Calculated properties

Q: What does r2SCAN with HSE06 band edges give for Fe on Ga's site in GaAl3N4 [Pm]?
A: The transition level above valence band (+2/+1) is 0.33 eV, the transition level below conduction band (+2/+1) is 4.60 eV, the transition level above valence band (+1/0) is 0.97 eV, the transition level below conduction band (+1/0) is 3.96 eV, the transition level above valence band (0/-1) is 3.65 eV and the transition level below conduction band (0/-1) is 1.28 eV.

Task: estimate the DFT-HSE06 result for Cl on O's site in ZrP2O7 [Pnnm] (site 8h at 0.2 0.93 0.27) (remark: The perfect crystal gains by a distortion that a defect or a carrier set off in another calculation, so it is probably unstable at 0 K, and these numbers are for the undistorted form).
Answer: transition level above valence band (+1/-1) 4.11 eV and transition level below conduction band (+1/-1) 1.96 eV

Task: estimate the DD-RSH-CAM result for substitutional C on the O site in orthorhombic GaNO₂Zn₂ [Cmc2₁, orthorhombic] (remark: further charges may be stable).
Answer: transition level above valence band (+4/+2) 1.45 eV, transition level below conduction band (+4/+2) 2.08 eV, transition level above valence band (+2/0) 2.26 eV, transition level below conduction band (+2/0) 1.28 eV, transition level above valence band (0/-1) 2.63 eV and transition level below conduction band (0/-1) 0.90 eV

Task: estimate the r2SCAN+rVV10 with HSE06 band edges result for substitutional Ta on the W site in 2H-S₂W [P6₃/mmc, hexagonal].
Answer: transition level above valence band (0/-1) 0.10 eV and transition level below conduction band (0/-1) 1.56 eV

Q: What does DFT-HSE06 give for a Pd interstitial defect in polar orthorhombic HfO₂ [Pca2₁, orthorhombic] (remark: further charges may be stable)?
A: The transition level above valence band (0/-2) is 4.88 eV, the transition level below conduction band (0/-2) is 1.21 eV, the transition level above valence band (-2/-3) is 5.33 eV, the transition level below conduction band (-2/-3) is 0.75 eV, the transition level above valence band (-3/-4) is 5.80 eV and the transition level below conduction band (-3/-4) is 0.29 eV.

Task: estimate the r2SCAN with HSE06 band edges result for a S antisite on the Zn site in rhombohedral ordered ZnSe₀.₇₅S₀.₂₅ [R3m, rhombohedral] (Wyckoff site 3a, x = 0, y = 0, z = 0).
Answer: transition level above valence band (+1/0) 0.38 eV, transition level below conduction band (+1/0) 2.09 eV, transition level above valence band (0/-2) 1.43 eV and transition level below conduction band (0/-2) 1.04 eV

Task: estimate the DFT-HSE06 result for substitutional W on the Ta site in triclinic Bi₃O₇Ta [P1̄, triclinic] (1b (0, 0, 0.5)).
Answer: transition level above valence band (+1/0) 2.65 eV and transition level below conduction band (+1/0) 1.08 eV

Q: What does DFT-HSE06 give for substitutional K on the Ba site in orthorhombic BaF₄GeO [Pbcm, orthorhombic] (remark: further charges may be stable)?
A: The transition level above valence band (0/-1) is 0.76 eV and the transition level below conduction band (0/-1) is 5.52 eV.

Task: estimate the r2SCAN with HSE06 band edges result for Mg vacancy in MgZn3O4 [Cm] (remark: further charges may be stable).
Answer: transition level above valence band (-1/-2) 1.80 eV and transition level below conduction band (-1/-2) 1.28 eV

Task: estimate the DFT-HSE06 result for interstitial H in w-BN [P63mc] (remark: further charges may be stable).
Answer: transition level above valence band (+1/-1) 3.63 eV and transition level below conduction band (+1/-1) 2.90 eV

Q: What does DFT-HSE06 give for substitutional C on the O site in triclinic MoO₁₂Se₃Y₂ [P1̄, triclinic] (2i position, fractional coordinates 0.08, 0.6, 0.38)?
A: The transition level above valence band (+4/+2) is 1.86 eV, the transition level below conduction band (+4/+2) is 2.32 eV, the transition level above valence band (+2/+1) is 2.45 eV and the transition level below conduction band (+2/+1) is 1.73 eV.

Q: What does DD-RSH-CAM give for substitutional Pm on the Ba site in monoclinic Ba₂F₄O₃W [Cc, monoclinic] (Wyckoff site 4a, x = 0, y = 0.12, z = 0) (remark: further charges may be stable; 4f levels left out)?
A: The transition level above valence band (+1/0) is 5.87 eV and the transition level below conduction band (+1/0) is 1.53 eV.